Simulation summary

Compound  Space group  Functional  Shortest interatomic distance [Å]
PtSr$_{2}$I  P2$_{1}$/m  r²SCAN  2.956